First-principles data

PBEsol gives tetragonal LiNaTa₂O₆ in P4/mmm a cell volume V of 122.6 Å³ and a number of atoms in the cell of 10. LDA gives orthorhombic InBPAs in Pmm2 a conventional cell volume (8 atoms) of 145.8 Å³ and a volume per atom of 18.23 Å³. r2SCAN+rVV10 gives LaGaTe2 in Pmc21 a volume of the unit cell of 244.1 Å³ and a number of formula units Z of 2. SevenNet-0 (machine-learned potential) gives orthorhombic In₂BiSbO₈ in Immm a cell volume of 323.2 Å³ and a number of atoms in the cell of 24. PET-OMAD-S (machine-learned potential) predicts that Na2Li2SrP2 in R-3m has a unit-cell volume (hexagonal axes) of 430.0 Å³ and a number of atoms in the cell of 21. HSE06+D3 gives rhombohedral ZrSnO₃ in R3̄ a unit cell volume (hexagonal axes, 30 atoms) of 498.3 Å³. r2SCAN predicts that Mg3Sc2Au2Zn in P-4m2 has a unit cell volume (8 atoms) of 148.4 Å³ and a volume per atom of 18.55 Å³. HSE06+D3 predicts that rhombohedral BS in R3m has a unit cell volume (hexagonal axes, 12 atoms) of 157.9 Å³.